First-principles data

| crystal | space group | case | method | result |
|---|---|---|---|---|
| La2NiSiI2 | P3m1 | - | r2SCAN+rVV10 | E_hull 0.0 meV atom⁻¹; energy of cohesion 4.80 eV atom⁻¹; volumetric mass density 5.67 g/cc; formation energy with SOC -1.275 eV atom⁻¹ |
| LaPS | Pnma | S vacancy (V_{S}), site 4c at 0.01 0.25 0.31 | r2SCAN with HSE06 band edges | charge-state transition level (2+/+) referenced to the VBM 0.67 eV; charge-state transition level (2+/+) under the CBM 0.07 eV; charge-state transition level (+/0) referenced to the VBM 0.72 eV; charge-state transition level (+/0) under the CBM 0.02 eV |
| FeIn2SbO7 | Imma | - | HSE06 | largest magnitude of the magnetisation integrated over one Fe-centred atomic sphere 4.06 Bohr magnetons |
| ZnRh2Se4 | Fd-3m | - | HSE06 | theoretical smallest valence-to-conduction band separation at the same k-point 1.51 eV; theoretical E_gap with SO coupling 1.27 eV |